Calculations on HgI2 on GeI2 with r2SCAN+rVV10 with HSE06 band edges (remark: this method failed a lab check: barrier for holes) yield a valence band step from the top layer to the bottom layer of 0.200 eV.